DFT results

Formula; Space group; Case; Method; Remark; Result
Br2V; P-3m1; -; HSE06 hybrid DFT; -; "electronic part of the relative permittivity (εel) 3.79; optical index n 1.95; birefringence Δn 0.192; below-gap reflectance 0.103; optical polarizability 8.83 Å³ per formula unit"
C12H12I3N2Sb; P-1; -; HSE06 hybrid DFT; -; calculated energy band gap 2.92 eV
C10H12MnN2O8S2; P21/c; -; r2SCAN+rVV10; -; "C44 7.3 GPa; C55 11.2 GPa; C66 13.3 GPa; C15 16.0 GPa; C25 6.9 GPa; C35 7.6 GPa"
CsBe2InF8; C2/m; -; r2SCAN meta-GGA; -; "electron m* (∥ b) 0.77 mₑ; effective electron mass in the a direction 0.86 mₑ; effective mass of electrons along the ab-plane normal 1.4 mₑ"
Ba3Sr3NbO8; R-3m; -; r2SCAN meta-GGA; -; "arithmetic mean of the phonon frequencies 226 cm-1; Debye temperature from the first moment of the phonon density of states 434 K; width of the widest forbidden frequency range between phonon bands 153 cm-1; E_ZPE 42.1 meV/atom; specific heat at constant volume at 298 K 0.370 J g⁻¹ K⁻¹"
Ga3IrRh2; P4/mmm; -; HSE12s; -; cell volume per atom 13.5 A^3/atom
Ga2PdSc2; Amm2; -; r2SCAN meta-GGA; -; "theoretical density 6.160 g cm⁻³; mean distance to the closest neighbouring atom 2.685 Å; cell parameter a 3.200 Å; b-axis lattice constant 4.286 Å; cell length c 13.20 Å; average distance from the Pd site to its 9 nearest neighbors 2.768 Å"
NpO6RbV; C2; -; r2SCAN meta-GGA; -; volume magnetization μ0M 0.069 T
tetragonal RbAlF4(001)/monoclinic InTaO4(010); -; -; r2SCAN+rVV10; -; "W_sep 0.254 J/m²; shortest film–substrate distance 3.00 Å; interface dipole Δ -0.318 eV"
HfSnTaTe6; P3m1; uniaxial [11-20] strain of +3%, laterally clamped; HSE06+D3(BJ); -; mean density of states in a window of roughly ±0.2 eV centred on EF 0.246 states/eV per atom
BiITe/WS2 van der Waals heterostructure; -; -; r2SCAN+rVV10; -; "interlayer adhesion energy 14.05 meV/Å²; d_interlayer 3.562 Å"
As4Pd4V2Zr; Pm; -; r2SCAN meta-GGA; -; maximum sphere-projected spin moment 2.02 Bohr magnetons
Ag2CdS2Se2Sn; Fmm2; H_i, growth conditions most conducive to defect formation; r2SCAN+rVV10 with HSE06 band edges; -; "formation energy E_f of the defect with charge +1 for a Fermi level at the top of the valence band 0.68 eV; formation energy E_f of the defect with charge 0 for a Fermi level at the top of the valence band 1.57 eV; formation energy E_f of the defect with charge -1 for a Fermi level at the top of the valence band 2.74 eV"
amorphous Ti43Nb36Ta21 oxide; -; -; r2SCAN+rVV10; a learned potential made the glass; mass per unit volume 5.07 g cm⁻³
AlGaN2(0001)–Zr2Cu interface; -; -; r2SCAN with HSE06 band edges; this method failed its lab check; "n-type Schottky barrier height 1.54 eV; p-type Schottky barrier height 2.65 eV"
C2/c Pd5B2(201) on P6322 BaAl2O4(0001); -; -; r2SCAN+rVV10; -; "shortest film–substrate distance 2.20 Å; interface dipole Δ 0.61 eV"